La2O2Te (I4/mmm, tetragonal), La self-interstitial (La_i), in the growth regime where the defect forms most readily | r2SCAN with HSE06 band edges (remark: further charges may be stable) | charge-state +3 formation energy (E_F at the VB maximum): 0.47 eV
2H-SnS2, S-on-Sn antisite (SSn), in the growth regime where the defect forms most readily | r2SCAN+rVV10 with HSE06 band edges (remark: further charges may be stable) | charge-state +2 formation energy (E_F at the VB maximum): 2.16 eV | charge-state +1 formation energy (E_F at the VB maximum): 1.46 eV | charge-state 0 formation energy (E_F at the VB maximum): 1.80 eV
Cu2CdGeTe3S (Cm), F on S's site, in the growth that favours it most | r2SCAN+rVV10 with HSE06 band edges | charge-state +1 formation energy (E_F at the VB maximum): 1.34 eV | charge-state -1 formation energy (E_F at the VB maximum): 2.00 eV